Computed values

Formula  Symmetry  Method  Conventional cell volume [Å³]  Number of formula units Z  Volume per atom [Å³]
InGa4P3Sb2  Imm2  HSE06  491.2  2  24.56